- HfPtZn2 [F-43m]: DFT (LDA) conventional cell volume (16 atoms) 243.0 Å³, volume per atom 15.19 Å³
- Na3CuTe2 [I4132, No. 214]: r2SCAN+rVV10 conventional cell volume (Z = 8) 1416 Å³, volume per atom 29.51 Å³
- ScInN2 [C2/m, No. 12]: DFT-PBEsol cell volume 190.0 Å³, number of formula units Z 4, volume per atom 11.87 Å³
- Pd3In4 [C2/m]: PET-OMAD-S (machine-learned potential) (remark: doubtful: it relaxed to a cell whose proportions differ from the given one's by over 8%) unit cell volume 286.9 Å³, number of formula units Z 2